compound & symmetry & theory & unit cell volume (Z = 2) [Å³] \\
\hline
Rb$_3$Lu$_2$InO$_6$ & #8 & HSE06 & 388.3 \\